Calculated properties

r2SCAN+rVV10 gives LiOH (P4/nmm) a unit cell volume (Z = 2) of 51.00 Å³ and a volume per atom of 8.500 Å³. MACE-MPA-0 (machine-learned potential) gives Mg4NiPtS8 (C2/m) a unit cell volume (Z = 2) of 566.8 Å³ and a volume per atom of 20.24 Å³.